wurtzite CdSe (space group P63mc), (21-30) surface by r²SCAN+rVV10 → specific surface energy 0.4 J/m2